Simulation summary

## C15 HfV2 in Fd-3m
PBE0 results
unit cell volume (24 atoms): 418.6 Å³

## potassium sodium nickel oxide KNaNi2O4 in P1
r2SCAN+U results
unit cell volume: 328.6 Å³
number of formula units Z: 3

## MgCuNiIn intermetallic in F-43m
DFT (PBEsol) results
unit cell volume (16 atoms): 236.2 Å³

## CaAgAl4 intermetallic in F-43m
PET-OMAD-S (machine-learned potential) results
unit cell volume: 462.5 Å³
number of atoms in the cell: 24

## strontium cobalt technetium oxide Sr2CoTcO6 in P-1
r2SCAN+U results
unit cell volume: 122.0 Å³
number of atoms in the cell: 10

## strontium iron zirconium oxide SrFe2ZrO6 in P4/mmm
MACE-MPA-0 (machine-learned potential) results
unit cell volume (Z = 1): 116.1 Å³

## matlockite (PbFCl)
AM05 results
unit cell volume (6 atoms): 122.3 Å³

## Bi2SbS4 in Imma
DFT (PBEsol) results
unit cell volume: 723.3 Å³
number of formula units Z: 4
volume per atom: 25.83 Å³

## cobalt tungsten silicide Co2WSi2 in Fmmm
mBEEF results
unit cell volume: 236.9 Å³
number of atoms in the cell: 20

## zinc metagermanate in Ibam
MACE-MPA-0 (machine-learned potential) results
unit cell volume (Z = 8): 585.3 Å³

## bismuth telluroiodide in P3m1
B3LYP results
remark: it relaxed far from the starting structure
unit cell volume: 187.9 Å³
number of formula units Z: 1

## rock-salt SnSb in Fm-3m
vdW-DF-cx results
unit cell volume: 227.6 Å³
number of atoms in the cell: 8

## chalcopyrite AgGaS2 in I-42d
r2SCAN+D4 results
unit cell volume: 339.5 Å³
number of formula units Z: 4

## zirconium nitride Zr3N2 in R-3c
PET-OMat-S (machine-learned potential) results
unit cell volume (hexagonal axes): 436.3 Å³
number of formula units Z: 6
volume per atom: 14.54 Å³

## Zr5As2Te4 in R-3m
r2SCAN+rVV10 results
unit cell volume (hexagonal axes): 804.9 Å³
number of atoms in the cell: 33

## cobalt platinum silicide CoPtSi in P4/nmm
PET-OMat-S (machine-learned potential) results
unit cell volume: 77.37 Å³
number of formula units Z: 2
volume per atom: 12.90 Å³

## Zr8FeNiCo2 intermetallic in P422
EAM (force field) results
remark: doubtful: it relaxed to a cell whose proportions differ from the given one's by over 8%
unit cell volume: 216.5 Å³
number of formula units Z: 1
volume per atom: 18.04 Å³

## rubidium sodium vanadium oxide RbNaV2O6 in P-1
r2SCAN meta-GGA results
unit cell volume: 356.6 Å³
number of formula units Z: 2

## Li2MgMn3O8 in R-3m
DFT (PBE) results
unit cell volume (hexagonal axes): 423.9 Å³
number of formula units Z: 3

## yttrium oxybromide in P4/nmm
optB86b-vdW results
unit cell volume: 122.9 Å³
number of formula units Z: 2
volume per atom: 20.48 Å³

## B19 TiPt
PET-OMat-S (machine-learned potential) results
unit cell volume: 62.67 Å³
number of atoms in the cell: 4

## CdZnSSe in P3m1
r2SCAN meta-GGA results
unit cell volume: 192.2 Å³
number of atoms in the cell: 8

## potassium scandium sulfide KSc3S4 in R-3m
r2SCAN+rVV10 results
unit cell volume (hexagonal axes, 24 atoms): 478.6 Å³

## SnSeS in P2/m
r2SCAN+rVV10 results
unit cell volume (6 atoms): 148.5 Å³
volume per atom: 24.75 Å³

## lonsdaleite-type tin
revPBE results
unit cell volume: 152.4 Å³
number of atoms in the cell: 4

## yttrium silver selenide YAgSe2 in P3m1
PET-MAD-S 1.6+D3(BJ) (machine-learned potential) results
unit cell volume (4 atoms): 103.7 Å³

## barium gadolinium indium telluride Ba2GdInTe5 in Cmc21
revPBE+D3 results
unit cell volume (Z = 4): 1259 Å³
volume per atom: 34.96 Å³

## hcp titanium
MACE-MPA-0 (machine-learned potential) results
unit cell volume: 34.55 Å³
number of atoms in the cell: 2

## Ta2O5 in Pmmn
DFT (PBE) results
unit cell volume: 193.7 Å³
number of atoms in the cell: 14

## ordered Ba0.5Ca0.5CO3 in C2
r2SCAN meta-GGA results
unit cell volume (20 atoms): 285.0 Å³

## calcium cobalt germanide CaCo2Ge2 in I4/mmm
PET-OMat-S (machine-learned potential) results
unit cell volume: 163.8 Å³
number of atoms in the cell: 10
volume per atom: 16.38 Å³

## tin molybdenum sulfide SnMoS4 in Cm
PBE+D3(BJ) results
unit cell volume (Z = 2): 235.1 Å³